With r²SCAN+rVV10, we obtain for Hf2AsS2 (R-3m) a V_zz at the Hf nucleus of 1.14 ×10²¹ V/m², an asymmetry parameter of the electric field gradient at Hf of 0.00, a size of the Hf NMR quadrupolar coupling C_Q of 93.1 MHz, a highest pure quadrupole resonance frequency of hafnium of 20.0 MHz, a V_zz at the As nucleus of -2.45 ×10²¹ V/m² and an asymmetry parameter of the electric field gradient at As of 0.00. Calculations on DyCsTe4 (P4/nbm) with r²SCAN+rVV10 yield an electron effective mass m* of 0.60 m₀. With r2SCAN meta-GGA, we obtain for the (11-20) surface plane of Be3Mn (P63/mmc) an E_vac − E_F of 4.63 eV. Calculations on Zn3IrSn8 (Pm-3m) with MACE-MPA-0 (machine-learned potential) yield an aggregate compressional wave velocity V_P of 3.011 km s⁻¹, a speed of sound (shear waves, polycrystal) of 1.202 km s⁻¹ and an elastic-constant Debye temperature T_D of 139.4 K. Calculations on Y2Pd3Ga4Al (P-4m2) with r2SCAN meta-GGA yield a formation energy of -0.80 eV per atom. Calculations on LaYZn2Ga2 (P-3m1) with MS1 yield a density of states within about 0.2 eV of the Fermi energy of 0.472 states/eV per atom. With r2SCAN meta-GGA, we obtain for migration of the S_Si–V_Si pair in 3C-SiC (q = 0, unpaired electrons: 2) (remark: this method missed its lab check) a migration barrier in all three dimensions of 4.61 eV. Calculations on In2Au3Mg (P-3m1) with MACE-MPA-0 (machine-learned potential) (remark: without LO-TO splitting) yield a top zone-centre optical mode of 213 cm^-1. Calculations on CuPd4Co (P4/mmm) with r2SCAN meta-GGA yield a σ_abs/V for a small spherical nanoparticle in water at λ = 400–700 nm of 17 μm²/μm³ and a σ_abs/V for a small spherical nanoparticle in water at λ = 700–1350 nm of 3.2 μm²/μm³. Calculations on PdCu3Al8 (Pm-3m) with r2SCAN meta-GGA yield a formation energy of -0.32 eV per atom. With r2SCAN meta-GGA, we obtain for a chemically disordered alloy of Ni0.238Mg1.762Si (Fm-3m) (remark: The cell didn't keep the structure that is given, since its atoms moved up to 1.0 Å from their sites, so its values are those of a distorted form) a mixing energy per atom (ΔE_mix) of 108.5 meV per atom, a regular-solution interaction parameter of 1.552 eV per shared site, a net spin magnetic moment per atom of 0.02 μB/atom, a mass per unit volume of 2.35 g cm⁻³ and a relative volume of mixing ΔV_mix/V_Vegard of 0.2 %. With r2SCAN meta-GGA, we obtain for PbHgCa2 (Fm-3m) a compression modulus of 38 GPa. With DFT-LDA, we obtain for Y2Pt5Cu5 (Pmmm) a density of states within about 0.4 eV of the Fermi energy of 0.389 states/eV per atom. With r²SCAN+U, we obtain for UCsI6 (R-3) a volume per atom of 48.0 Å3/atom. With PET-OMat-S (machine-learned potential), we obtain for CdSnS2 (C2/m) (on the lattice of PbSnS2) (remark: without LO-TO splitting) a top zone-centre optical mode of 208 cm^-1. Calculations on La2AsO2 (I4/mmm) with r2SCAN meta-GGA yield a V_zz at the La nucleus of 4.05 ×10²¹ V/m², an asymmetry parameter of the electric field gradient at La of 0.00, a size of the La NMR quadrupolar coupling C_Q of 20.2 MHz, a highest pure quadrupole resonance frequency of lanthanum of 4.32 MHz, a V_zz at the As nucleus of -26.5 ×10²¹ V/m² and an asymmetry parameter of the electric field gradient at As of 0.00.